Simulation summary

Formula & Space group & Method & Result \\
\hline
SnSi$_3$Ge$_4$ & Amm2 & MACE-MPA-0 (machine-learned potential) & cell volume V 373.6 Å³; number of formula units Z 2; volume per atom 23.35 Å³ \\
NiCo & P-6m2 & r2SCAN & cell volume V 21.18 Å³; number of atoms in the cell 2; volume per atom 10.59 Å³ \\
Mo$_2$BSi & P6$_3$/mmc & r2SCAN+SOC & cell volume V 104.3 Å³; number of formula units Z 2 \\
PtPd$_5$La$_2$Si & Cm & PBEsol & cell volume V (18 atoms) 326.5 Å³ \\
Sn$_2$ZrO$_6$ & P-31m & r2SCAN & cell volume V 110.0 Å³; number of formula units Z 1 \\
Ru$_{15}$Ti$_{16}$Te & Fm-3m & r2SCAN & cell volume V 1879 Å³; number of atoms in the cell 128; volume per atom 14.68 Å³ \\
BeWO4 & F-43m & SCAN & cell volume V (24 atoms) 476.1 Å³; volume per atom 19.84 Å³ \\
AlNiRh$_2$ & P4/mmm & r2SCAN & cell volume V 51.08 Å³; number of atoms in the cell 4; volume per atom 12.77 Å³ \\
W$_3$MoS$_2$Se$_6$ & Pm & PBE+D3(BJ) & cell volume V 229.6 Å³; number of formula units Z 1; volume per atom 19.14 Å³ \\
Fr2Pd3Po4 & Fmmm & r2SCAN+rVV10 & cell volume V (Z = 4) 1265 Å³ \\
3R-WS2 & R3m & rev-vdW-DF2 & cell volume V (hexagonal axes, 9 atoms) 161.8 Å³ \\
ZnCuP$_2$O$_7$ & C2 & r2SCAN & cell volume V 237.7 Å³; number of atoms in the cell 22 \\
Al$_2$GaB$_2$Sb$_5$ & R3m & PET-MAD-S 1.6 (machine-learned potential) & cell volume V (hexagonal axes, 30 atoms) 737.9 Å³ \\
rocksalt lead telluride & Fm-3m & revTPSS & cell volume V 273.3 Å³; number of formula units Z 4 \\
PtNiCo$_4$Fe$_6$ & C2/m & PBEsol & cell volume V (Z = 2) 272.8 Å³ \\
Al$_4$ZnHf & Cmmm & r2SCAN & cell volume V (Z = 2) 197.2 Å³; volume per atom 16.43 Å³ \\
Pb2FeTaO6 & Fm-3m & PBE+U & cell volume V 525.6 Å³; number of formula units Z 4 \\
ZrHfO & P3m1 & r2SCAN+D3(BJ) & cell volume V (Z = 1) 46.56 Å³ \\
AgBaF$_6$ & R-3m & r2SCAN & cell volume V (hexagonal axes, 24 atoms) 354.4 Å³; volume per atom 14.77 Å³ \\
Sc5Zr5Ge6 & Amm2 & r2SCAN & cell volume V 630.7 Å³; number of formula units Z 2; volume per atom 19.71 Å³ \\
CdCaAsCl & P-6m2 & PET-OMAD-S (machine-learned potential) & cell volume V (4 atoms) 111.2 Å³ \\
TaMoTe4 & Pm & r2SCAN+rVV10 & cell volume V 156.8 Å³; number of formula units Z 1 \\
monoclinic potassium hexafluoroyttrate & - & r2SCAN+rVV10 & cell volume V 361.4 Å³; number of atoms in the cell 20 \\
TaCuRb$_2$Se$_4$ & Fddd & r2SCAN & cell volume V 2015 Å³; number of formula units Z 8 \\
CdZn$_5$S$_2$Se$_4$ & P1 & PET-MAD-S 1.6 (machine-learned potential) & cell volume V 270.7 Å³; number of atoms in the cell 12 \\
Ti2CO6 & C222 & MACE-MPA-0 (machine-learned potential) & cell volume V 273.4 Å³; number of formula units Z 2 \\
SmCsS$_2$ & P6$_3$/mmc & r2SCAN+rVV10 & cell volume V 238.9 Å³; number of atoms in the cell 8 \\
Rb2ZrBr6 & Fm-3m & r2SCAN & cell volume V (36 atoms) 1249 Å³ \\
wurtzite MgS & P63mc & PET-OMAD-S (machine-learned potential) & cell volume V 90.14 Å³; number of formula units Z 2 \\
Sn$_2$Si$_5$C & I-4 & PBE0 & cell volume V 314.3 Å³; number of atoms in the cell 16 \\
HfSSe & P3m1 & rev-vdW-DF2 & cell volume V 70.72 Å³; number of formula units Z 1; volume per atom 23.57 Å³ \\
Na3SrMnN3 & R-3 & r2SCAN & cell volume V (hexagonal axes) 712.8 Å³; number of atoms in the cell 48 \\